Ra3CdGe2O8 (space group P-3m1); DFT-r2SCAN; Vzz at the Cd nucleus -2.98 ×10²¹ V/m²; asymmetry parameter of the electric field gradient at Cd 0.00; Vzz at the Ge nucleus -6.64 ×10²¹ V/m²; asymmetry parameter of the electric field gradient at Ge 0.00; absolute value of eQV_zz/h at the germanium nucleus 31.5 MHz; Ge NQR frequency ν_NQR (highest line) 5.25 MHz
CaVAs2O7 (space group P21/c); DFT-HSE06; calculated bandgap 3.74 eV
NiZnSi (space group Pnma); DFT-r2SCAN; Bader volume averaged over Ni sites 12.8 Å3; Bader volume averaged over Zn sites 11.8 Å3; Bader volume averaged over Si sites 13.1 Å3
Mn6ZnP4 (space group P-6m2); DFT-r2SCAN; ρ_calc 5.84 g/cm³